Q: What does r2SCAN+rVV10 give for a (120)-oriented surface of In₄Te₃ (#58) (a half layer of Te termination above In)?
A: The outer atoms move out from slab middle (Te) is 0.00 Å.

Q: What does DFT (r2SCAN) give for a (001)-oriented surface of La₂Mo₂O₇ (#58) (La₂Mo₂O₇ termination above La₂Mo₂O₇)?
A: The outer atoms move out from slab middle (La) is -0.14 Å and the outer atoms move out from slab middle (Mo) is -0.12 Å.

Task: estimate the DFT (r2SCAN) result for a (103)-oriented surface of YMnSi (#129) (Si termination above Y (out of YMn), Mn (out of YMn) and Si).
Answer: outer atoms move out from slab middle (Si) -0.18 Å

Q: What does DFT (r2SCAN) give for a (101)-oriented surface of LuZrSb (#139) (a half layer of Zr termination above Lu)?
A: The outer atoms move out from slab middle (Zr) is -0.30 Å.